Formula  Symmetry  Functional  Remark  Result
In₂PSb  R3̄m  PBEsol  -  volume of the unit cell (hexagonal axes, 12 atoms) 285.0 Å³
Cu₅Al  P6̄2m  PET-OMat-S (machine-learned potential)  -  volume of the unit cell (6 atoms) 73.25 Å³; volume per atom 12.21 Å³
ScHf5Si4  P4/m  r2SCAN  -  volume of the unit cell 180.8 Å³; number of atoms in the cell 10
Ti2Pd8Au  C2/m  r2SCAN  -  volume of the unit cell 335.5 Å³; number of atoms in the cell 22
NaCrSe₂  R3̄m  r2SCAN  -  volume of the unit cell (hexagonal axes) 248.6 Å³; number of atoms in the cell 12
TiInN₂  C2/m  PBE  -  volume of the unit cell (Z = 4) 184.4 Å³
CaPdGe  P63/mmc  MACE-MPA-0 (machine-learned potential)  -  volume of the unit cell (Z = 2) 129.2 Å³; volume per atom 21.54 Å³
Ca3Pt2  R-3  r2SCAN  -  volume of the unit cell (hexagonal axes, Z = 9) 1125 Å³
TiTaSi₂  Pm  PBE  -  volume of the unit cell 245.5 Å³; number of atoms in the cell 16
Cd₅Hg₃Se₆Te₂  R3m  HISS  -  volume of the unit cell (hexagonal axes, 48 atoms) 1443 Å³
Ag4(PO4)I  P21/m  r2SCAN  -  volume of the unit cell (40 atoms) 665.6 Å³
Sc₃InN₄  Cmmm  PBEsol  -  volume of the unit cell (16 atoms) 184.8 Å³
Fe2Ga  Immm  r2SCAN  -  volume of the unit cell 74.70 Å³; number of formula units Z 2; volume per atom 12.45 Å³
HfSnO4  I41md  SevenNet-l3i5 (machine-learned potential)  -  volume of the unit cell (Z = 4) 304.6 Å³
IrBr₃  C2/m  SevenNet-0+D3(BJ) (machine-learned potential)  -  volume of the unit cell 418.5 Å³; number of formula units Z 4; volume per atom 26.15 Å³
RbTlF₂  Amm2  r2SCAN  -  volume of the unit cell (8 atoms) 183.3 Å³
RbK₃Ga₄H₄  Pm  r2SCAN  -  volume of the unit cell 267.3 Å³; number of formula units Z 1
In2AlGaS4  Cm  PET-OMat-S (machine-learned potential)  -  volume of the unit cell 398.6 Å³; number of formula units Z 2
Mg₂SeTe  P3m1  r2SCAN  -  volume of the unit cell (4 atoms) 119.5 Å³
MgFe2O3  C2/m  PBEsol  not the ground state  volume of the unit cell (Z = 2) 112.9 Å³
HgCd₂Te₃  Imm2  r2SCAN  -  volume of the unit cell 424.9 Å³; number of formula units Z 2
AlReO₄  C2/m  HSE06  -  volume of the unit cell 232.3 Å³; number of formula units Z 4
GeS  P63mc  HSE06+D3  -  volume of the unit cell 104.9 Å³; number of formula units Z 2
BaSrBr₂F₂  P4mm  r2SCAN  -  volume of the unit cell 142.3 Å³; number of formula units Z 1